Calculated properties

- monoclinic Sc2InS4 in No. 12: r²SCANh magnetic moment 0.00 μB/formula unit
- Re3B in P63/mcm: r²SCAN magnetic moment 0.00 μB/formula unit
- orthorhombic TmScTeS2 in No. 59: r²SCAN (remark: 4f moments left out) magnetic moment 0.00 μB/formula unit
- orthorhombic silver(I) oxide in No. 72: r²SCAN magnetic moment 0.00 μB/formula unit